## Y3GaN2 (space group P63/mmc)
DFT-HSE06 results
net magnetic moment: 0.00 μB/atom

## monoclinic Y2Sc3Rh2 (space group C2/m)
DFT-r2SCAN results
net magnetic moment: 0.13 μB/atom

## monoclinic CaAg2RhF8 (space group P2/m)
DFT-r2SCAN results
net magnetic moment: 0.08 μB/atom

## TaCo2 (space group Fd-3m)
DFT-r2SCAN results
net magnetic moment: 1.00 μB/atom